Calculated properties

When Np2VCl8 in C2/m is calculated with r2SCAN+U+rVV10, the hole mass within layers is 5.7 m_e, the hole density of states mass is 10 m_e, the effective density of valence states at 300 K is 8.2e+20 per cm³, the distance to the next valence band of its spin is 0.00 eV and the distance to the valence top of the other spin is 0.16 eV.